Simulation summary

a dielectric-dependent hybrid+SOC predicts that the BaTiO3/PbSnO3 heterojunction, pseudomorphic on BaTiO3(001) (remark: this method failed a lab check: barrier for electrons) has a conduction band discontinuity ΔEc (positive if higher in PbSnO3) of 0.205 eV. a dielectric-dependent hybrid+SOC gives the β-Al0.5In0.5GaO3/β-Al0.5In0.25Ga1.25O3 heterojunction, pseudomorphic on β-Al0.25In0.25Ga1.5O3(010) a conduction band discontinuity ΔEc (positive if higher in β-Al0.5In0.25Ga1.25O3) of 0.296 eV, a theoretical band gap of β-Al0.5In0.5GaO3 of 4.694 eV and a theoretical band gap of β-Al0.5In0.25Ga1.25O3 of 5.107 eV. HSE06+SOC predicts that the Hg0.125Mg0.875S/Ge0.96875Sn0.03125 heterojunction, pseudomorphic on Ge(110) (remark: this method failed a lab check: barrier for electrons) has a conduction band discontinuity ΔEc (positive if higher in Ge0.96875Sn0.03125) of -0.132 eV. HSE06+SOC predicts that Al0.9375Ga0.0625As0.875P0.125/Al0.3125Ga0.6875As0.875P0.125 on GaAs(001) has a conduction band discontinuity ΔEc (positive if higher in Al0.3125Ga0.6875As0.875P0.125) of 0.221 eV, a valence band discontinuity ΔEv (positive if higher in Al0.9375Ga0.0625As0.875P0.125) of -0.374 eV, a theoretical band gap of Al0.9375Ga0.0625As0.875P0.125 of 1.964 eV and a theoretical band gap of Al0.3125Ga0.6875As0.875P0.125 of 1.811 eV. HSE06+SOC predicts that the In0.5Ga0.5P/In0.0625Al0.5Ga0.4375P heterojunction, pseudomorphic on GaAs(001) has a conduction band discontinuity ΔEc (positive if higher in In0.0625Al0.5Ga0.4375P) of -0.208 eV, a valence band discontinuity ΔEv (positive if higher in In0.5Ga0.5P) of 0.128 eV, a theoretical band gap of In0.5Ga0.5P of 1.94 eV and a theoretical band gap of In0.0625Al0.5Ga0.4375P of 1.86 eV. HSE06+SOC gives the Al0.5625Ga0.4375As0.125P0.875/Al0.4375Ga0.5625P heterojunction, pseudomorphic on GaP(001) a conduction band discontinuity ΔEc (positive if higher in Al0.4375Ga0.5625P) of 0.080 eV, a valence band discontinuity ΔEv (positive if higher in Al0.5625Ga0.4375As0.125P0.875) of 0.045 eV, a theoretical band gap of Al0.5625Ga0.4375As0.125P0.875 of 2.091 eV and a theoretical band gap of Al0.4375Ga0.5625P of 2.216 eV. HSE06+SOC gives the ZnS0.5625Te0.4375/ZnS0.1875Se0.8125 heterojunction, pseudomorphic on GaAs(001) a conduction band discontinuity ΔEc (positive if higher in ZnS0.1875Se0.8125) of -0.308 eV, a valence band discontinuity ΔEv (positive if higher in ZnS0.5625Te0.4375) of 0.507 eV, a theoretical band gap of ZnS0.5625Te0.4375 of 2.200 eV and a theoretical band gap of ZnS0.1875Se0.8125 of 2.399 eV. HSE06+SOC predicts that the GaAs0.3125Sb0.6875/GaAs0.5Sb0.5 heterojunction, pseudomorphic on InP(110) has a conduction band discontinuity ΔEc (positive if higher in GaAs0.5Sb0.5) of -0.173 eV, a valence band discontinuity ΔEv (positive if higher in GaAs0.3125Sb0.6875) of 0.205 eV, a theoretical band gap of GaAs0.3125Sb0.6875 of 0.693 eV and a theoretical band gap of GaAs0.5Sb0.5 of 0.726 eV. HSE06+SOC predicts that the GaSb/Al0.5625Ga0.4375Sb heterojunction, pseudomorphic on GaSb(001) has a conduction band discontinuity ΔEc (positive if higher in Al0.5625Ga0.4375Sb) of 0.392 eV, a valence band discontinuity ΔEv (positive if higher in GaSb) of 0.251 eV, a theoretical band gap of GaSb of 0.589 eV and a theoretical band gap of Al0.5625Ga0.4375Sb of 1.232 eV. HSE06+SOC predicts that the Al0.6875Ga0.3125As0.5625P0.4375/AlP heterojunction, pseudomorphic on GaP(110) has a conduction band discontinuity ΔEc (positive if higher in AlP) of -0.127 eV, a valence band discontinuity ΔEv (positive if higher in Al0.6875Ga0.3125As0.5625P0.4375) of 0.672 eV, a theoretical band gap of Al0.6875Ga0.3125As0.5625P0.4375 of 1.65 eV and a theoretical band gap of AlP of 2.19 eV. HSE06+SOC predicts that the Al0.375Ga0.625P/Al0.9375Ga0.0625P heterojunction, pseudomorphic on AlP(110) has a conduction band discontinuity ΔEc (positive if higher in Al0.9375Ga0.0625P) of -0.332 eV, a valence band discontinuity ΔEv (positive if higher in Al0.375Ga0.625P) of 0.355 eV, a theoretical band gap of Al0.375Ga0.625P of 2.226 eV and a theoretical band gap of Al0.9375Ga0.0625P of 2.248 eV. HSE06+SOC gives the In0.875Ga0.125As/In0.8125Al0.1875P heterojunction, pseudomorphic on InP(110) a conduction band discontinuity ΔEc (positive if higher in In0.8125Al0.1875P) of 0.561 eV, a valence band discontinuity ΔEv (positive if higher in In0.875Ga0.125As) of 0.643 eV, a theoretical band gap of In0.875Ga0.125As of 0.410 eV and a theoretical band gap of In0.8125Al0.1875P of 1.614 eV. HSE06+SOC gives the Hg0.6875Zn0.1875Cd0.125S0.0625Te0.9375/Hg0.375Cd0.625Se0.5625Te0.4375 heterojunction, pseudomorphic on CdTe(001) a conduction band discontinuity ΔEc (positive if higher in Hg0.375Cd0.625Se0.5625Te0.4375) of -0.000338 eV, a valence band discontinuity ΔEv (positive if higher in Hg0.6875Zn0.1875Cd0.125S0.0625Te0.9375) of 0.297 eV, a theoretical band gap of Hg0.6875Zn0.1875Cd0.125S0.0625Te0.9375 of 0.119 eV and a theoretical band gap of Hg0.375Cd0.625Se0.5625Te0.4375 of 0.416 eV. HSE06+SOC gives the ZnSe0.8125Te0.1875/Zn0.5625Mg0.4375Se heterojunction, pseudomorphic on GaAs(110) a conduction band discontinuity ΔEc (positive if higher in Zn0.5625Mg0.4375Se) of 0.099 eV, a valence band discontinuity ΔEv (positive if higher in ZnSe0.8125Te0.1875) of 0.652 eV, a theoretical band gap of ZnSe0.8125Te0.1875 of 2.020 eV and a theoretical band gap of Zn0.5625Mg0.4375Se of 2.771 eV. HSE06+SOC gives the InAs0.8125P0.1875/InAs heterojunction, pseudomorphic on GaSb(001) a conduction band discontinuity ΔEc (positive if higher in InAs) of -0.090 eV, a valence band discontinuity ΔEv (positive if higher in InAs0.8125P0.1875) of -0.041 eV, a theoretical band gap of InAs0.8125P0.1875 of 0.393 eV and a theoretical band gap of InAs of 0.263 eV. HSE06+SOC gives the GaAs/In0.6875Ga0.3125P heterojunction, pseudomorphic on In0.375Ga0.625P(110) a conduction band discontinuity ΔEc (positive if higher in In0.6875Ga0.3125P) of -0.0245 eV, a valence band discontinuity ΔEv (positive if higher in GaAs) of 0.348 eV, a theoretical band gap of GaAs of 1.37 eV and a theoretical band gap of In0.6875Ga0.3125P of 1.69 eV. HSE06+SOC gives CdS/Hg0.6875Cd0.3125S on InP(001) a conduction band discontinuity ΔEc (positive if higher in Hg0.6875Cd0.3125S) of -0.805 eV, a valence band discontinuity ΔEv (positive if higher in CdS) of -0.474 eV, a theoretical band gap of CdS of 2.092 eV and a theoretical band gap of Hg0.6875Cd0.3125S of 0.813 eV. HSE06+SOC gives the Al0.5Ga0.5Sb/AlSb heterojunction, pseudomorphic on GaSb(110) a conduction band discontinuity ΔEc (positive if higher in AlSb) of 0.067 eV, a valence band discontinuity ΔEv (positive if higher in Al0.5Ga0.5Sb) of 0.214 eV, a theoretical band gap of Al0.5Ga0.5Sb of 1.152 eV and a theoretical band gap of AlSb of 1.433 eV. HSE06+SOC gives the Zn0.3125Cd0.6875Se/Zn0.25Mg0.75Se0.75Te0.25 heterojunction, pseudomorphic on Zn0.375Cd0.625Se(001) a conduction band discontinuity ΔEc (positive if higher in Zn0.25Mg0.75Se0.75Te0.25) of 0.918 eV, a valence band discontinuity ΔEv (positive if higher in Zn0.3125Cd0.6875Se) of 0.118 eV, a theoretical band gap of Zn0.3125Cd0.6875Se of 1.57 eV and a theoretical band gap of Zn0.25Mg0.75Se0.75Te0.25 of 2.61 eV. HSE06+SOC gives the AlAs/GaAs0.6875P0.3125 heterojunction, pseudomorphic on GaAs(001) a conduction band discontinuity ΔEc (positive if higher in GaAs0.6875P0.3125) of 0.081 eV, a valence band discontinuity ΔEv (positive if higher in AlAs) of -0.503 eV, a theoretical band gap of AlAs of 1.971 eV and a theoretical band gap of GaAs0.6875P0.3125 of 1.550 eV. HSE06+SOC gives the Hg0.625Zn0.375Se/Hg0.4375Mg0.5625Se heterojunction, pseudomorphic on InP(001) a conduction band discontinuity ΔEc (positive if higher in Hg0.4375Mg0.5625Se) of 0.591 eV, a valence band discontinuity ΔEv (positive if higher in Hg0.625Zn0.375Se) of 0.437 eV, a theoretical band gap of Hg0.625Zn0.375Se of 0.507 eV and a theoretical band gap of Hg0.4375Mg0.5625Se of 1.535 eV. HSE06+SOC gives the Cd0.6875Mg0.3125S0.75Se0.25/MgSe heterojunction, pseudomorphic on InP(001) a conduction band discontinuity ΔEc (positive if higher in MgSe) of 0.905 eV, a valence band discontinuity ΔEv (positive if higher in Cd0.6875Mg0.3125S0.75Se0.25) of 0.208 eV, a theoretical band gap of Cd0.6875Mg0.3125S0.75Se0.25 of 2.410 eV and a theoretical band gap of MgSe of 3.524 eV. HSE06+SOC predicts that the In0.125Ga0.875As0.8125Sb0.1875/Al0.1875Ga0.8125As0.6875Sb0.3125 heterojunction, pseudomorphic on InP(001) has a conduction band discontinuity ΔEc (positive if higher in Al0.1875Ga0.8125As0.6875Sb0.3125) of 0.322 eV, a valence band discontinuity ΔEv (positive if higher in In0.125Ga0.875As0.8125Sb0.1875) of -0.002 eV, a theoretical band gap of In0.125Ga0.875As0.8125Sb0.1875 of 0.585 eV and a theoretical band gap of Al0.1875Ga0.8125As0.6875Sb0.3125 of 0.905 eV. a dielectric-dependent hybrid+SOC gives the β-Al0.75In0.5Ga0.75O3/β-Ga2O3 heterojunction, pseudomorphic on β-Ga2O3(−201) a conduction band discontinuity ΔEc (positive if higher in β-Ga2O3) of -0.180 eV, a theoretical band gap of β-Al0.75In0.5Ga0.75O3 of 4.969 eV and a theoretical band gap of β-Ga2O3 of 5.050 eV. HSE06+SOC predicts that the InAs/In0.8125Ga0.1875As heterojunction, pseudomorphic on In0.81Al0.19As(001) has a conduction band discontinuity ΔEc (positive if higher in In0.8125Ga0.1875As) of 0.0346 eV, a valence band discontinuity ΔEv (positive if higher in InAs) of 0.0472 eV, a theoretical band gap of InAs of 0.313 eV and a theoretical band gap of In0.8125Ga0.1875As of 0.395 eV. HSE06+SOC gives the GaAs0.25Sb0.75/AlAs0.3125Sb0.6875 heterojunction, pseudomorphic on GaSb(110) a conduction band discontinuity ΔEc (positive if higher in AlAs0.3125Sb0.6875) of 0.736 eV, a valence band discontinuity ΔEv (positive if higher in GaAs0.25Sb0.75) of 0.480 eV, a theoretical band gap of GaAs0.25Sb0.75 of 0.244 eV and a theoretical band gap of AlAs0.3125Sb0.6875 of 1.460 eV. HSE06+SOC predicts that In0.1875Ga0.8125As0.625P0.375/In0.375Ga0.625As0.75P0.25 on GaAs(001) has a conduction band discontinuity ΔEc (positive if higher in In0.375Ga0.625As0.75P0.25) of -0.205 eV, a valence band discontinuity ΔEv (positive if higher in In0.1875Ga0.8125As0.625P0.375) of -0.158 eV, a theoretical band gap of In0.1875Ga0.8125As0.625P0.375 of 1.461 eV and a theoretical band gap of In0.375Ga0.625As0.75P0.25 of 1.098 eV. HSE06+SOC predicts that the In0.5Ga0.5As/InAs heterojunction, pseudomorphic on In0.5Ga0.5As(001) has a conduction band discontinuity ΔEc (positive if higher in InAs) of -0.198 eV, a valence band discontinuity ΔEv (positive if higher in In0.5Ga0.5As) of -0.166 eV, a theoretical band gap of In0.5Ga0.5As of 0.681 eV and a theoretical band gap of InAs of 0.317 eV. HSE06+SOC gives the In0.25Ga0.75Sb/In0.4375Al0.5625As0.5Sb0.5 heterojunction, pseudomorphic on GaSb(001) a conduction band discontinuity ΔEc (positive if higher in In0.4375Al0.5625As0.5Sb0.5) of 0.142 eV, a valence band discontinuity ΔEv (positive if higher in In0.25Ga0.75Sb) of 0.576 eV, a theoretical band gap of In0.25Ga0.75Sb of 0.400 eV and a theoretical band gap of In0.4375Al0.5625As0.5Sb0.5 of 1.12 eV. a dielectric-dependent hybrid+SOC gives the β-Al0.25Ga1.75O3/β-Ga2O3 heterojunction, pseudomorphic on β-Al0.25Ga1.75O3(001) a conduction band discontinuity ΔEc (positive if higher in β-Ga2O3) of -0.181 eV, a theoretical band gap of β-Al0.25Ga1.75O3 of 5.297 eV and a theoretical band gap of β-Ga2O3 of 5.102 eV. HSE06+SOC predicts that the AlN/Al0.0625Ga0.9375N heterojunction, pseudomorphic on Al0.0625Ga0.9375N(0001) has a conduction band discontinuity ΔEc (positive if higher in Al0.0625Ga0.9375N) of -1.29 eV, a theoretical band gap of AlN of 5.11 eV and a theoretical band gap of Al0.0625Ga0.9375N of 3.36 eV. HSE06+SOC predicts that the In0.375Ga0.625As0.8125Sb0.1875/In0.0625Al0.9375As0.875Sb0.125 heterojunction, pseudomorphic on InP(001) has a conduction band discontinuity ΔEc (positive if higher in In0.0625Al0.9375As0.875Sb0.125) of 0.622 eV, a valence band discontinuity ΔEv (positive if higher in In0.375Ga0.625As0.8125Sb0.1875) of 0.439 eV, a theoretical band gap of In0.375Ga0.625As0.8125Sb0.1875 of 0.505 eV and a theoretical band gap of In0.0625Al0.9375As0.875Sb0.125 of 1.566 eV.